Simulation summary

Q: What does PBEsol give for hexagonal CuF in P6₃mc?
A: The unit cell volume is 44.38 Å³, the number of atoms in the cell is 4 and the volume per atom is 11.10 Å³.